Calculated properties

r2SCAN+U predicts that Cs2TiVF6 (P-3m1) has a cell volume of 190.2 Å³ and a number of formula units Z of 1.
MACE-MPA-0 (machine-learned potential) gives Na4Li4HfSnO8 (P-1) a cell volume of 224.5 Å³, a number of formula units Z of 1 and a volume per atom of 12.47 Å³.
HSE06+D3 gives CBr<sub>4</sub> (C2/c, No. 15) a cell volume (20 atoms) of 674.4 Å³.
PET-OMat-S+D3(BJ) (machine-learned potential) predicts that BiSbTe<sub>3</sub> (R3m, No. 160) has a cell volume (hexagonal axes) of 493.3 Å³ and a number of formula units Z of 3.